{"formula": "InTlF2", "sg": "P21/m, monoclinic", "xc": "r2SCAN+rVV10", "conventional cell volume [Å³]": 159.8, "number of formula units Z": 2}
{"formula": "Pt5Ta", "sg": "P2/m, monoclinic", "xc": "optPBE-vdW", "volume of the unit cell [Å³]": 96.59, "number of atoms in the cell": 6}
{"formula": "WMoSe4", "sg": "P-6m2", "xc": "rev-vdW-DF2", "volume of the unit cell (6 atoms) [Å³]": 126.1, "volume per atom [Å³]": 21.02}
{"formula": "KO2", "sg": "Immm", "xc": "HSE06+D3", "unit cell volume (Z = 2) [Å³]": 100.1}
{"formula": "SrSiV2O8", "sg": "P-3m1", "xc": "PET-MAD-S 1.6+D3(BJ) (machine-learned potential)", "cell volume V [Å³]": 158.3, "number of atoms in the cell": 12}
{"formula": "ZnRu2V", "sg": "Fm-3m, cubic", "xc": "r2SCAN meta-GGA", "cell volume [Å³]": 211.8, "number of formula units Z": 4}
{"formula": "V3Ti3N", "sg": "Fd-3m, cubic", "xc": "r2SCAN meta-GGA", "conventional cell volume [Å³]": 1493, "number of atoms in the cell": 112}
{"formula": "WC-type TaC", "sg": "P-6m2, hexagonal", "xc": "r2SCAN meta-GGA", "unit cell volume (Z = 1) [Å³]": 22.99}
{"formula": "GaTlO2", "sg": "Ima2, orthorhombic", "xc": "r2SCAN meta-GGA", "unit-cell volume [Å³]": 251.2, "number of atoms in the cell": 16}
{"formula": "BaSrW2O8", "sg": "I-4", "xc": "GGA-PBEsol", "cell volume V [Å³]": 370.5, "number of atoms in the cell": 24}
{"formula": "AgAuAl2S4", "sg": "I-4", "xc": "r2SCAN meta-GGA", "unit cell volume [Å³]": 336.2, "number of atoms in the cell": 16, "volume per atom [Å³]": 21.01}
{"formula": "Zn2CaP2", "sg": "P-3m1, trigonal", "xc": "BLYP", "volume of the conventional unit cell [Å³]": 101.1, "number of formula units Z": 1}
{"formula": "RuCo3Si8", "sg": "Pm-3m, cubic", "xc": "GGA-PBE", "volume of the unit cell (Z = 1) [Å³]": 161.1}
{"formula": "SnNi2Sb", "sg": "P-6m2, hexagonal", "xc": "TPSS", "volume of the conventional unit cell (Z = 1) [Å³]": 67.76}
{"formula": "NiCo3Mn2Si2", "sg": "Pn-3m, cubic", "xc": "r2SCAN meta-GGA", "volume of the unit cell (16 atoms) [Å³]": 178.1, "volume per atom [Å³]": 11.13}
{"formula": "Ni6Pd", "sg": "C2/m, monoclinic", "xc": "GGA-PBEsol", "unit-cell volume [Å³]": 154.9, "number of atoms in the cell": 14, "volume per atom [Å³]": 11.07}
{"formula": "TiNbGe2As2", "sg": "P4mm", "xc": "HISS", "volume of the unit cell (6 atoms) [Å³]": 97.92, "volume per atom [Å³]": 16.32}
{"formula": "AgNi2Sc3", "sg": "P4/mmm, tetragonal", "xc": "r2SCAN meta-GGA", "conventional cell volume [Å³]": 102.4, "number of formula units Z": 1}
{"formula": "YPO4", "sg": "P21/c", "xc": "r2SCAN+rVV10", "unit cell volume [Å³]": 269.3, "number of formula units Z": 4}
{"formula": "TiPd2In", "sg": "P4/mmm", "xc": "optB86b-vdW", "unit cell volume (Z = 1) [Å³]": 66.80, "volume per atom [Å³]": 16.70}
{"formula": "NiPd2CoGe8", "sg": "C2, monoclinic", "xc": "PET-OMat-S (machine-learned potential)", "unit cell volume (Z = 2) [Å³]": 394.6, "volume per atom [Å³]": 16.44}
{"formula": "YKS2", "sg": "R-3m, rhombohedral", "xc": "GGA-PBEsol", "volume of the unit cell (hexagonal axes) [Å³]": 301.1, "number of formula units Z": 3}
{"formula": "Nb2HfC3", "sg": "P-3m1, trigonal", "xc": "r2SCAN meta-GGA", "unit cell volume (6 atoms) [Å³]": 69.78, "volume per atom [Å³]": 11.63}
{"formula": "Cr4Cu3Se8", "sg": "Imm2, orthorhombic", "xc": "r2SCAN meta-GGA", "unit cell volume [Å³]": 585.9, "number of formula units Z": 2}